Within MACE-MPA-0 (machine-learned potential), AlFeF₅ (space group Immm) is found to have a conventional cell volume of 172.5 Å³, a number of formula units Z of 2 and a volume per atom of 12.32 Å³.
Li₃Pr₂B₃O₉ (space group P2₁/c) was studied in r2SCAN, where its conventional cell volume (Z = 4) equals 713.3 Å³.
Be₂CdS₃ (space group Cc) was studied in r2SCAN, where its unit cell volume (24 atoms) equals 419.6 Å³ and its volume per atom equals 17.48 Å³.
Ba3GeN (space group Pm-3m) was studied in PBEsol, where its unit-cell volume equals 154.9 Å³ and its number of formula units Z equals 1.